Simulation summary

BaTiOF4 in #57 | r2SCAN with independent particles and HSE06's gap, at long wavelengths | zero-frequency birefringence at the independent-particle level 0.110 | long-wavelength refractive index (IPA) 1.73